Calculated properties

Task: estimate the r²SCAN result for AgPt₃Ca₂Si₄ [P4̄m2, No. 115].
Answer: volume 17.8 Å³/atom

Q: What does r²SCAN+rVV10 shifted to the HSE06 gap give for C₄H₇N₇O₄ [P1̄, No. 2]?
A: The onset of direct absorption at 1 per μm is 2.97 eV, the theoretical onset above band gap is 0.15 eV, the onset of direct absorption at 10 per μm is 2.99 eV, the direct absorption at 589 nm is 0.00 per μm and the efficiency of an ideal solar cell 0.5 μm thick by direct absorption is 3.2 %.

Q: What does GGA-PBEsol give for MgTaIr2 [Fm-3m]?
A: The lowest optical phonon at the zone centre (negative if imaginary) is 106.5 cm⁻¹.

Task: estimate the r²SCAN+rVV10 result for MnPdTe2 [R3m].
Answer: electrons per atom (filled shells, Mn 3d) 5.5, band centre from the Fermi level (filled shells, Mn 3d) -3.29 eV, electrons per atom (filled shells, Pd 4d) 9.3, band centre from the Fermi level (filled shells, Pd 4d) -3.15 eV, electrons per atom (filled shells, Te 5s) 1.9 and band centre from the Fermi level (filled shells, Te 5s) -11.49 eV

Q: What does r²SCAN give for WNi3 [I4/mmm] (at 5 GPa)?
A: The density of states within about 0.2 eV of the Fermi level is 0.631 states/eV per atom and the mean Fermi velocity is 3.321 10⁵ m/s.

Q: What does r²SCAN give for an Au₂La(0001) slab [P6/mmm, No. 191]?
A: The surface energy is 0.91 J/m2.

Task: estimate the PBEsol+DMFT result for RuWVTa [P4mm, No. 99].
Answer: largest lasting moment of a d shell in the paramagnet 0.129 μB, largest instantaneous moment of a d shell 1.812 μB and mass enhancement of the quasiparticles 1.120

Q: What does DD-RSH-CAM give for Li incorporated on the Mg sublattice (LiMg) in BeMgO₂ [Pna2₁, No. 33] (remark: further charges may be stable)?
A: The transition level above valence band (0/-1) is 2.72 eV and the transition level below conduction band (0/-1) is 5.97 eV.

Q: What does r²SCAN+rVV10 give for Sn-119 Mossbauer data on SnLa₄Se₂S [Imma, No. 74]?
A: The isomer shift against CaSnO3 or SnO2 (Sn) is 2.01 mm/s, the quadrupole splitting (Sn) is 0.06 mm/s, the field gradient Vzz (Sn) is -0.77 ×10²¹ V/m² and the field gradient's asymmetry (Sn) is 0.05.

Task: estimate the r²SCAN result for a CrNbP(210) slab [Pnma, No. 62] (P-terminated, with Nb beneath).
Answer: surface energy 1.84 J/m2

Task: estimate the r²SCAN result for Y3Al2Ge4 [C2/m].
Answer: permittivity at 633 nm (ε1) 12 and permittivity at 633 nm (ε2) 20

Q: What does PET-OMAD-S+D3(BJ) (machine-learned potential) give for KIrS2 [R3m] (+3% uniaxial strain along [0001], other dimensions held) (remark: without LO-TO splitting)?
A: The highest zone-center phonon frequency is 348 cm-1.